Simulation summary

formula; space group; method; result
Ca5Zn4Sn; P4/mmm; DFT (r2SCAN); "imaginary part of the dielectric constant due to interband transitions at 0.5 eV 71; imaginary part of the dielectric constant due to interband transitions at 0.75 eV 23; imaginary part of the dielectric constant due to interband transitions at 1 eV 13; imaginary part of the dielectric constant due to interband transitions at 1.25 eV 9.6; imaginary part of the dielectric constant due to interband transitions at 1.5 eV 8.1; imaginary part of the dielectric constant due to interband transitions at 2 eV 10"
CaMgPtGa; Cmc2₁, No. 36; DFT (r2SCAN); "imaginary part of the dielectric constant due to interband transitions at 0.5 eV 44; imaginary part of the dielectric constant due to interband transitions at 0.75 eV 40; imaginary part of the dielectric constant due to interband transitions at 1 eV 41; imaginary part of the dielectric constant due to interband transitions at 1.25 eV 25; imaginary part of the dielectric constant due to interband transitions at 1.5 eV 21; imaginary part of the dielectric constant due to interband transitions at 2 eV 10"
SrMgCuZn2; Imm2; DFT (r2SCAN); "imaginary part of the dielectric constant due to interband transitions at 3 eV 5.6; imaginary part of the dielectric constant due to interband transitions at 5 eV 2.8"
Y6Ge3TeSe2; C2/m; r2SCAN+rVV10; "imaginary part of the dielectric constant due to interband transitions at 0.5 eV 12; imaginary part of the dielectric constant due to interband transitions at 0.75 eV 11; imaginary part of the dielectric constant due to interband transitions at 1 eV 13; imaginary part of the dielectric constant due to interband transitions at 1.25 eV 13; imaginary part of the dielectric constant due to interband transitions at 1.5 eV 13; imaginary part of the dielectric constant due to interband transitions at 2 eV 10"
BaPdSn₂; R3̄m, No. 166; DFT (r2SCAN); "imaginary part of the dielectric constant due to interband transitions at 3 eV 11; imaginary part of the dielectric constant due to interband transitions at 5 eV 5.8"
Pd₂IrSe₆; C2/m, No. 12; r2SCAN+rVV10; "imaginary part of the dielectric constant due to interband transitions at 0.5 eV 37; imaginary part of the dielectric constant due to interband transitions at 0.75 eV 39; imaginary part of the dielectric constant due to interband transitions at 1 eV 44; imaginary part of the dielectric constant due to interband transitions at 1.25 eV 37; imaginary part of the dielectric constant due to interband transitions at 1.5 eV 28; imaginary part of the dielectric constant due to interband transitions at 2 eV 21"
ScGa3Al2; Cmmm; DFT (r2SCAN); "imaginary part of the dielectric constant due to interband transitions at 0.5 eV 156; imaginary part of the dielectric constant due to interband transitions at 0.75 eV 84; imaginary part of the dielectric constant due to interband transitions at 1 eV 65; imaginary part of the dielectric constant due to interband transitions at 1.25 eV 57; imaginary part of the dielectric constant due to interband transitions at 1.5 eV 49; imaginary part of the dielectric constant due to interband transitions at 2 eV 41"
BaAsN; C2/m, No. 12; r2SCAN+rVV10; "imaginary part of the dielectric constant due to interband transitions at 0.5 eV 16; imaginary part of the dielectric constant due to interband transitions at 0.75 eV 16; imaginary part of the dielectric constant due to interband transitions at 1 eV 8.1; imaginary part of the dielectric constant due to interband transitions at 1.25 eV 4.5; imaginary part of the dielectric constant due to interband transitions at 1.5 eV 4.2; imaginary part of the dielectric constant due to interband transitions at 2 eV 6.0"